{"compound": "rhombohedral BaB2HfO6", "space_group": "#167", "method": "DFT-r2SCAN", "volume of the unit cell (hexagonal axes) [Å³]": 781.2, "number of atoms in the cell": 60}
{"compound": "Zr2InZn", "space_group": "P4/mmm", "method": "DFT-PBEsol", "volume of the unit cell [Å³]": 77.82, "number of formula units Z": 1}